DFT results

Calculations on NaLiClBr (space group Pmm2) with r²SCAN+rVV10 yield a conventional cell volume of 105.9 Å³, a number of atoms in the cell of 4 and a volume per atom of 26.47 Å³.
With LDA, we obtain for Mo2W (space group P-3m1) a cell volume V (3 atoms) of 45.51 Å³.
Calculations on OS5W2 (space group I4/mmm) with PBEsol yield a unit-cell volume (16 atoms) of 362.5 Å³.
With B3LYP, we obtain for spinel-type C4CdK2N4 a cell volume V of 2235 Å³ and a number of formula units Z of 8.
Calculations on AlCo2Nb (space group P4/mmm) with LDA yield a unit-cell volume (4 atoms) of 48.92 Å³.
Calculations on Al5As5InP (space group Pmm2) with PET-OMAD-S (machine-learned potential) yield a conventional cell volume of 279.3 Å³ and a number of formula units Z of 1.
With PBEsol, we obtain for Al3In5Ga2As4Sb6 (space group Pm) a conventional cell volume of 584.1 Å³ and a number of atoms in the cell of 20.
Calculations on Rb2TlAgCl6 (space group P21/c) with r²SCAN+rVV10 yield a unit-cell volume (20 atoms) of 557.4 Å³.
With PET-MAD-S 1.6 (machine-learned potential), we obtain for CHfN2Ti2 (space group C2/m) a unit-cell volume of 253.1 Å³ and a number of formula units Z of 4.
With r²SCAN+D3(BJ), we obtain for GeS2 (space group P21/c) a volume of the conventional unit cell (Z = 4) of 291.1 Å³ and a volume per atom of 24.26 Å³.
Calculations on Fe2GaMoO6 (space group Pna2_1) with r²SCAN+U yield a unit-cell volume (Z = 4) of 444.0 Å³.
With SCAN+rVV10, we obtain for LaMg2Si2 (space group I4/mmm) a volume of the unit cell of 213.0 Å³ and a number of atoms in the cell of 10.
With r²SCAN, we obtain for Al3Ge2NiY3 (space group P-62m) a unit cell volume (Z = 1) of 173.2 Å³.
Calculations on NiPdZn2 (space group P4/mmm) with r²SCAN yield a conventional cell volume of 51.32 Å³ and a number of formula units Z of 1.
With PBE, we obtain for CaF6Sn (space group R-3) (remark: doubtful) a cell volume (hexagonal axes) of 446.0 Å³ and a number of atoms in the cell of 24.
With PBEsol, we obtain for I3InK (space group R3) a volume of the conventional unit cell (hexagonal axes) of 1281 Å³ and a number of atoms in the cell of 30.
With r²SCAN, we obtain for B2 GaRh a cell volume V of 27.08 Å³ and a number of atoms in the cell of 2.
Calculations on Ag2ZnSnS4 (space group Pc) with PET-MAD-S 1.6 (machine-learned potential) yield a volume of the unit cell (16 atoms) of 369.5 Å³ and a volume per atom of 23.09 Å³.
With r²SCAN, we obtain for CaF6Tc (space group Fm-3m) a conventional cell volume of 583.3 Å³ and a number of formula units Z of 4.
Calculations on O2Se (space group P4_12_12) with r²SCAN+rVV10 yield a unit cell volume of 167.2 Å³ and a number of atoms in the cell of 12.
Calculations on AgCa2IrRh (space group Cm) with MACE-MPA-0 (machine-learned potential) yield a cell volume V (Z = 2) of 218.1 Å³.
Calculations on B2O7Si2 (space group P1) with r²SCAN+rVV10 yield a conventional cell volume of 134.8 Å³ and a number of formula units Z of 1.
With HSE06, we obtain for Ba2O6SnTi (space group Fm-3m) a unit cell volume (Z = 4) of 531.1 Å³.
Calculations on α-Ag3O4V with HSE06+D3 yield a unit cell volume (32 atoms) of 457.0 Å³.
With r²SCAN, we obtain for Sn3Y (space group Pm-3m) a volume of the conventional unit cell (Z = 1) of 103.6 Å³.
Calculations on Fe2HfO6Ti (space group R3) with LDA (remark: doubtful: the run may have ended in a false, metastable or unconverged electronic or spin state) yield a unit cell volume (hexagonal axes, 30 atoms) of 297.2 Å³.
Calculations on N6SmTi4 (space group C2/m) with r²SCAN yield a volume of the conventional unit cell of 252.3 Å³ and a number of formula units Z of 2.
With PBE, we obtain for SrRu2As2 (space group I4/mmm) a cell volume V of 200.9 Å³ and a number of atoms in the cell of 10.
Calculations on Al2NiRh (space group Fm-3m) with LDA yield a volume of the unit cell of 196.9 Å³, a number of formula units Z of 4 and a volume per atom of 12.31 Å³.
With PBEsol, we obtain for As2CCs2 (space group I4/mmm) (remark: doubtful) a volume of the unit cell of 518.4 Å³ and a number of atoms in the cell of 10.
Calculations on BeO (space group P4_2/mnm) with MN15 yield a unit cell volume (8 atoms) of 57.38 Å³ and a volume per atom of 7.172 Å³.
Calculations on Nb2O9Pb3Sr (space group P-3m1) with PBEsol yield a unit-cell volume (15 atoms) of 234.0 Å³.